Computed values

When Cs₃At₂Br (space group P-3m1) is calculated with r2SCAN+rVV10, the distance to the next valence band is 0.00 eV.

We ran DFT (r2SCAN) on Cd₂SO₆H₂ (space group C2/c) and found that its mean Bader charge (Cd) is 1.41 e, its mean Bader charge (H) is 0.61 e, its mean Bader charge (S) is 4.07 e and its mean Bader charge (O) is -1.35 e.

When Bi₂CdCe (space group I4/mmm) is calculated with hybrid DFT (HSE06), the computed band gap is 0.0 eV.

We ran DFT (r2SCAN) on GaMgYCa (space group F-43m) and found that its computed band gap is 0.0 eV.

We ran DFT (r2SCAN) on AuPt₂Ca₂ (space group Immm) and found that its states at the Fermi level per eV per atom of its element (Ca 3d) is 0.16, its states at the Fermi level per eV per atom of its element (Pt 5d) is 0.24 and its states at the Fermi level per eV per atom of its element (Au 5d) is 0.11.

We ran r2SCAN with spin–orbit coupling on n-type conduction in pyrite-type PdAs₂ (remark: The undoped crystal's own electrons and holes change the coefficient by 10 μV/K or more up to 10²¹ per cm³ at 300 K, up to 10²¹ at 600 K and up to 10²¹ at 900 K, and the second set's often at heavier doping and lower temperature too. Those values, of which some even have their sign reversed, hang on the overlap, and on giving electrons and holes the same relaxation time. r2SCAN can close a real gap. HSE06 gives these bands no gap) and found that its highest power factor over relaxation time (300 K) is 3.3 ×10¹⁰ W/(m K² s), its highest power factor over relaxation time (600 K) is 8.3 ×10¹⁰ W/(m K² s) and its highest power factor over relaxation time (900 K) is 9.5 ×10¹⁰ W/(m K² s).

When Sr2TaVO6 (space group P21/c) is calculated with r2SCAN+U, the energy of formation is -3.2 eV per atom.

We ran DFT (r2SCAN) on the (101) NbNdNaKO₅ surface (space group P4/nmm) (terminated by half a plane of Na, with half a plane of Na and 2 O beneath) (remark: 4f levels left out) and found that its empty surface states below conduction bottom is 0.15 eV and its tensile surface stress averaged over directions is -0.3 N/m.

When Ba2YCu5S6 (space group C2/m) is calculated with r2SCAN shifted to the HSE06 gap, the computed onset above band gap is 0.59 eV, the onset of direct absorption at 10 per μm is 3.06 eV, the direct absorption at 589 nm is 0.083 per μm and the efficiency of an ideal solar cell 0.5 μm thick by direct absorption is 11.4 %.

When SmLaNI₂Br (space group C2/m) is calculated with r2SCAN+rVV10, the hole density of states mass is 5.5 m_e, the effective density of valence states at 300 K is 3.2e+20 per cm³ and the distance to the next valence band is 0.12 eV.

We ran DFT (r2SCAN) on PuBiLi₂O₆ (space group R-3) and found that its hole mass (in the ab plane) is 5.0 m_e and its hole mass (along c) is 1.7 m_e.

We ran r2SCAN with spin–orbit coupling on Ca2Bi2Se5 (space group P-3m1) (remark: The undoped crystal's own electrons and holes change the coefficient by 10 μV/K or more up to 10¹⁸ per cm³ at 600 K and up to 10¹⁹ at 900 K, and the second set's often at heavier doping and lower temperature too. Those values, of which some even have their sign reversed, hang on the gap, and on giving electrons and holes the same relaxation time. r2SCAN usually makes a gap too narrow. HSE06 gives these bands a gap of 0.72 eV) and found that its undoped conductivity over relaxation time (300 K) is 3.2e-05 ×10¹⁸ per Ω m s, its undoped conductivity over relaxation time (600 K) is 0.014 ×10¹⁸ per Ω m s and its undoped conductivity over relaxation time (900 K) is 0.13 ×10¹⁸ per Ω m s.

When Lu₄SiSe₃ (space group I4/mmm) is calculated with DFT (r2SCAN), the nearest neighbours (Lu–Si) is 2.70 Å and the nearest neighbours (Lu–Se) is 2.81 Å.

We ran DFT (PBEsol) on InTlS (space group C2/m) and found that its density of states within about 0.2 eV of the Fermi level is 0.203 states/eV per atom.

When GaBa₂Si₃ (space group Pmm2) is calculated with DFT (PBEsol) (remark: without LO-TO splitting), the top optical phonon is 423 cm⁻¹.

When ordered Y₃SbTe₁.₅S₀.₅ (space group C2/m) is calculated with r2SCAN+rVV10, the electrons per atom (filled shells, Te 5s) is 1.6, the band centre from the Fermi level (filled shells, Te 5s) is -12.63 eV, the electrons per atom (filled shells, Te 5p) is 4.6, the band centre from the Fermi level (filled shells, Te 5p) is -4.27 eV, the electrons per atom (filled shells, S 3p) is 4.6 and the band centre from the Fermi level (filled shells, S 3p) is -5.61 eV.

We ran SOGGA on the (101) surface of Ta3WMn2 (space group P4/mmm) (11.7 Å film) and found that its work function is 4.1 eV.

When Ti₆C₅ (space group C2/m) is calculated with DFT-LDA, the energy of formation is -0.9 eV per atom.

When Rb₂Te₅ (space group C2/m) is calculated with DFT (PBEsol), the lowest optical phonon at the zone centre (negative if imaginary) is 42.38 cm⁻¹.

When PtMg₂Ca (space group Cmcm) is calculated with DFT (r2SCAN), the electrons per atom (filled shells, Pt 5d) is 9.5 and the band centre from the Fermi level (filled shells, Pt 5d) is -3.28 eV.

When the Rh 3d level in RhCuF₆ (space group R-3) (reference: rhodium, in space group 225) is calculated with DFT (r2SCAN), the binding energy from the valence band top is 308.40 eV, the binding energy shift is 1.20 eV, the initial state part of the shift is 0.53 eV and the screening part of the shift is 0.67 eV.

We ran DFT (r2SCAN) on the (210) Ti₂GdNaO₆ surface (space group Pmn2₁) and found that its surface energy is 1.2 J/m².

When MnCoPdGa (space group F-43m) is calculated with DFT (r2SCAN), the absorption of a small sphere in water (400 to 700 nm) is 16 μm²/μm³ and the absorption of a small sphere in water (700 to 1350 nm) is 9.0 μm²/μm³.

Experimentally, MgCaSi2O6 (C2/c) has a formation enthalpy of -3200.5 kJ/mol (diopside, 298 K). We ran revTPSS on diopside (MgCaSi₂O₆) (space group C2/c) and found that its energy of formation is -3.0 eV per atom.